{"compound": "As2SeS2", "space_group": "P21/c", "system": "S on As's site, site 4e at 0.05 0.13 0.28", "method": "r2SCAN+rVV10 with HSE06 band edges", "remark": "further charges may be stable", "emission FWHM at room temperature for hole capture in charge state -1 [eV]": 0.33}
{"compound": "hexagonal Sn3Gd5", "space_group": "P63/mcm", "method": "DFT-r2SCAN", "saturation magnetic polarisation Js [T]": 1.87, "degree of spin polarisation at the Fermi energy [%]": 82}